ZrIn (space group P4/mmm) was studied in r²SCAN, where its density equals 7.80 g/cm³, its energy above competing phases equals -34 meV/atom, its cohesive energy equals 4.48 eV/atom and its states at Fermi level equals 0.58 per eV per atom. Zn2GaAl5 (space group Cmcm) was studied in r²SCAN, where its wavelength (dip in reflectance) equals 620 nm and its reflectance (dip in reflectance) equals 75 %. La$_{2}$PdAu$_{3}$In$_{4}$ (space group P$\bar{4}$m2) was studied in r²SCAN, where its wavelength (dip in reflectance) equals 490 nm and its reflectance (dip in reflectance) equals 40 %. amorphous Ge$_{19}$Ga$_{11}$Se$_{70}$ was studied in r2SCAN with HSE06's shift (remark: a learned potential made the glass), where its refractive index at 1550 nm equals 2.528.